{"compound": "Cu2AlBS4", "space_group": "I-4", "system": "(100) surface, 5.1 Å film", "method": "r2SCAN meta-GGA", "remark": "doubtful: the cells may differ in a second way, such as a distortion that only some of them made, so their differences needn't come from the stated change", "specific surface energy [J/m²]": 0.9}
{"compound": "C12H12Cl4N2Pd", "space_group": "P-1, No. 2", "method": "r2SCAN+rVV10", "number of 2p electrons per nitrogen atom in filled states": 3.0, "centroid of the occupied N 2p PDOS (E_VBM = 0) [eV]": -6.84, "number of 1s electrons per hydrogen atom in filled states": 0.6, "centroid of the occupied H 1s PDOS (E_VBM = 0) [eV]": -6.56, "number of 4d electrons per palladium atom in filled states": 8.7, "centroid of the occupied Pd 4d PDOS (E_VBM = 0) [eV]": -1.48}
{"compound": "skutterudite IrP3", "method": "r2SCAN meta-GGA", "mean on-site interatomic force constant (IFC) for Ir [N/m]": 377, "mean on-site interatomic force constant (IFC) for P [N/m]": 264}
{"compound": "Mg2HgZnS4", "space_group": "I-42m, No. 121", "method": "HSE06 hybrid DFT", "volume [Å³ per atom]": 23}
{"compound": "Rb6SnCl8", "space_group": "R-3", "system": "119Sn Mössbauer spectrum", "method": "r2SCAN+rVV10", "isomer shift at Sn nuclei (CaSnO3 or SnO2 standard) [mm/s]": 4.35, "Sn quadrupole splitting [mm/s]": -0.07, "zz component of the Sn electric-field-gradient tensor in its principal axis system [×10²¹ V/m²]": 0.79, "EFG asymmetry parameter η at the Sn site": 0.00}
{"compound": "Ga5B2N5P2", "space_group": "R3m, No. 160", "method": "r2SCAN+rVV10", "remark": "doubtful: the result may have an error that comes from the set-up or the analysis", "average distance from the Ga site to its first coordination shell [Å]": 2.145}
{"compound": "orthorhombic La3TaO7(001)/pyrochlore La2Zr2O7(110) stack", "method": "r2SCAN+rVV10", "work of separation W_sep [J/m²]": 1.73, "smallest cross-interface atomic separation [Å]": 1.94}
{"compound": "Sr2MgIn2N4", "space_group": "C2/m, No. 12", "method": "r2SCAN meta-GGA", "ΔEf [eV/atom]": -0.6}
{"compound": "Pb5SSe2Te2", "space_group": "Fmm2, No. 42", "method": "HLE16", "calculated max. energy gap near EF [eV]": 1.404, "calculated HOMO-LUMO energy gap ΔEHL [eV]": 1.404}
{"compound": "FeSbO2F2", "space_group": "C2/c, No. 15", "system": "V(Sb)⁰, Sb-rich chemical potentials", "method": "r2SCAN+U", "energy of formation [eV]": 6.0}
{"compound": "Zn2MnPN4", "space_group": "Amm2, No. 38", "method": "r2SCAN meta-GGA", "K0 [GPa]": 190}
{"compound": "LaPtBiO6", "space_group": "P312, No. 149", "method": "HSE06 hybrid DFT", "calculated Eg [eV]": 2.9}
{"compound": "C14H15N3O5S2", "space_group": "P1", "method": "r2SCAN+rVV10", "ΔEf [eV/atom]": -0.2}
{"compound": "Ag8Au2Zn", "space_group": "C2/m", "method": "r2SCAN meta-GGA", "DOS(EF) [per eV per atom]": 0.25}
{"compound": "Na2LiMnCl6", "space_group": "P1, No. 1", "method": "r2SCAN+U", "net spin moment [μ_B/atom]": 0.4}
{"compound": "triclinic La2W2O9", "method": "r2SCAN meta-GGA", "average partial charge on lanthanum by Bader partitioning [e]": 2.27, "average partial charge on tungsten by Bader partitioning [e]": 3.07, "average partial charge on oxygen by Bader partitioning [e]": -1.19}